Computed values

When SiO2(100) (I-42d)/ReO3-type ScF3(110) is calculated with r2SCAN+rVV10, the shortest distance across is 1.62 Å.